Computed values

## beta-silicon nitride, In substitutional on Si
DD-RSH-CAM results
remark: further charges may be stable
no-phonon line energy for electron trapping by the defect in charge state 0: 5.48 eV
reorganization energy for electron capture by the q = 0 defect: 0.99 eV
avg. phonon energy (e⁻ capture at q = 0): 87 meV
lower-bound Huang-Rhys factor for capture of an electron by the defect with charge 0: 11.5
classical energy barrier to non-radiative electron capture by the defect in charge state 0: 5.05 eV
emission peak energy for radiative electron capture in charge state 0: 4.48 eV

## cubic yttria (Ia-3), Ga substitutional on Y, Wyckoff site 8a, x = 0, y = 0, z = 0
r2SCAN with HSE06 band edges results
zero-phonon line (ZPL) for hole capture at q = -2: 4.19 eV
lattice relaxation energy for hole capture by the -2 charge state: 1.38 eV
mean phonon energy ħω for hole capture at q = -2: 42 meV
lower limit of the Huang-Rhys parameter for hole capture at q = -2: 32.5
crossing-point barrier for nonradiative multiphonon hole capture by the center in charge state -2: 1.42 eV
luminescence band maximum for radiative capture of a hole by the defect with charge -2: 2.80 eV

## Zn8Se7S (F-43m), F on Se's site, site 24g at 0.5 0.25 0.25
r2SCAN with HSE06 band edges results
zero-phonon line (ZPL) for hole capture at q = -1: 1.56 eV
lattice relaxation energy for hole capture by the -1 charge state: 0.68 eV
mean phonon energy ħω for hole capture at q = -1: 21 meV
lower limit of the Huang-Rhys parameter for hole capture at q = -1: 32.7
crossing-point barrier for nonradiative multiphonon hole capture by the center in charge state -1: 0.28 eV
luminescence band maximum for radiative capture of a hole by the defect with charge -1: 0.88 eV

## bismuth oxide iodate (BiO(IO3)) (Pca2_1), O self-interstitial
r2SCAN+rVV10 with HSE06 band edges results
zero-phonon line (ZPL) for hole capture at q = -1: 1.84 eV
lattice relaxation energy for hole capture by the -1 charge state: 1.52 eV

## Li4UO5 (I4/m), Cl on O's site, site 8h at 0.09 0.71 0
r2SCAN with HSE06 band edges results
zero-phonon line (ZPL) for hole capture at q = 0: 2.60 eV
lattice relaxation energy for hole capture by the 0 charge state: 0.78 eV
mean phonon energy ħω for hole capture at q = 0: 86 meV
lower limit of the Huang-Rhys parameter for hole capture at q = 0: 9.2
crossing-point barrier for nonradiative multiphonon hole capture by the center in charge state 0: 1.05 eV
luminescence band maximum for radiative capture of a hole by the defect with charge 0: 1.81 eV

## parawollastonite (calcium metasilicate) (P2_1/c), Ca self-interstitial
r2SCAN with HSE06 band edges results
remark: further charges may be stable
zero-phonon line (ZPL) for hole capture at q = +1: 5.77 eV
lattice relaxation energy for hole capture by the +1 charge state: 1.30 eV
mean phonon energy ħω for hole capture at q = +1: 62 meV
lower limit of the Huang-Rhys parameter for hole capture at q = +1: 21.1
crossing-point barrier for nonradiative multiphonon hole capture by the center in charge state +1: 3.84 eV
luminescence band maximum for radiative capture of a hole by the defect with charge +1: 4.47 eV

## Li3NbO4 (P2/c), O vacancy, site 4g at 0.26 0.14 0.02
r2SCAN with HSE06 band edges results
zero-phonon line (ZPL) for hole capture at q = +1: 3.82 eV
lattice relaxation energy for hole capture by the +1 charge state: 1.39 eV
mean phonon energy ħω for hole capture at q = +1: 65 meV
lower limit of the Huang-Rhys parameter for hole capture at q = +1: 21.3
crossing-point barrier for nonradiative multiphonon hole capture by the center in charge state +1: 1.06 eV
luminescence band maximum for radiative capture of a hole by the defect with charge +1: 2.43 eV

## Ba2GeSb4S10 (P4_2/mbc), antisite Sb on the Ge sublattice
r2SCAN+rVV10 with HSE06 band edges results
zero-phonon line (ZPL) for hole capture at q = -1: 1.05 eV
lattice relaxation energy for hole capture by the -1 charge state: 0.50 eV
mean phonon energy ħω for hole capture at q = -1: 25 meV
lower limit of the Huang-Rhys parameter for hole capture at q = -1: 20.0
crossing-point barrier for nonradiative multiphonon hole capture by the center in charge state -1: 0.15 eV
luminescence band maximum for radiative capture of a hole by the defect with charge -1: 0.55 eV

## Rb2NaHoF6 (I4/m), antisite Ho on the Na sublattice
r2SCAN with HSE06 band edges results
remark: further charges may be stable
zero-phonon line (ZPL) for hole capture at q = +1: 7.55 eV
lattice relaxation energy for hole capture by the +1 charge state: 2.06 eV
mean phonon energy ħω for hole capture at q = +1: 29 meV
lower limit of the Huang-Rhys parameter for hole capture at q = +1: 71.2
crossing-point barrier for nonradiative multiphonon hole capture by the center in charge state +1: 3.67 eV
luminescence band maximum for radiative capture of a hole by the defect with charge +1: 5.49 eV

## Y2OS2 (P2_1/c), Y self-interstitial
r2SCAN with HSE06 band edges results
remark: further charges may be stable
no-phonon line energy for electron trapping by the defect in charge state +3: 1.81 eV
reorganization energy for electron capture by the q = +3 defect: 0.76 eV
emission peak energy for radiative electron capture in charge state +3: 1.05 eV
300 K emission peak width (FWHM) for capture of a CBM electron by the +3 charge state: 0.48 eV

## sphalerite zinc telluride, interstitial W atom
DD-RSH-CAM results
no-phonon line energy for electron trapping by the defect in charge state +2: 1.68 eV
reorganization energy for electron capture by the q = +2 defect: 0.18 eV
avg. phonon energy (e⁻ capture at q = +2): 20 meV
lower-bound Huang-Rhys factor for capture of an electron by the defect with charge +2: 9.3
classical energy barrier to non-radiative electron capture by the defect in charge state +2: 3.06 eV
emission peak energy for radiative electron capture in charge state +2: 1.49 eV

## rhombohedral samarium oxyfluoride, Zr substitutional on Sm
r2SCAN with HSE06 band edges results
zero-phonon line (ZPL) for hole capture at q = 0: 5.31 eV
lattice relaxation energy for hole capture by the 0 charge state: 1.20 eV
mean phonon energy ħω for hole capture at q = 0: 59 meV
lower limit of the Huang-Rhys parameter for hole capture at q = 0: 20.2
crossing-point barrier for nonradiative multiphonon hole capture by the center in charge state 0: 3.53 eV
luminescence band maximum for radiative capture of a hole by the defect with charge 0: 4.12 eV